Computed values

DFT (PBEsol) gives Mg3CdZn2O6 [Cm] a unit cell volume of 300.5 Å³, a number of formula units Z of 2 and a volume per atom of 12.52 Å³.

r2SCAN meta-GGA gives Ba4Cu5Ag [C2/m, #12] a unit cell volume (20 atoms) of 716.6 Å³.

DFT (PBEsol) gives Mo3InS3 [P63/m, #176] a cell volume V (Z = 2) of 271.0 Å³ and a volume per atom of 19.36 Å³.

DFT (PBEsol) predicts that MgPt4PdSb [P4/mmm, #123] has a cell volume (7 atoms) of 116.3 Å³.

SevenNet-l3i5 (machine-learned potential) gives BeAg2SiSe4 [I-4, #82] a volume of the unit cell of 367.8 Å³ and a number of formula units Z of 2.

r2SCAN+rVV10 gives In5Pb2Te2 [P4/nmm] a volume of the conventional unit cell (18 atoms) of 540.5 Å³.

PET-MAD-S 1.6 (machine-learned potential) gives Hf2Zr3Si2N3 [Immm, #71] a cell volume V of 298.6 Å³ and a number of formula units Z of 2.

DFT-LDA gives Be2CuInTe4 [I-42m] a unit cell volume of 398.9 Å³ and a number of formula units Z of 2.